Computed values

Q: What does DFT (r2SCAN) give for ZnGa₅Al₆ [C2/m]?
A: The electrons per atom (filled shells, Zn 3d) is 9.9, the band centre from the Fermi level (filled shells, Zn 3d) is -7.96 eV, the electrons per atom (filled shells, Ga 4s) is 1.2, the band centre from the Fermi level (filled shells, Ga 4s) is -5.68 eV, the electrons per atom (filled shells, Ga 4p) is 2.1 and the band centre from the Fermi level (filled shells, Ga 4p) is -4.54 eV.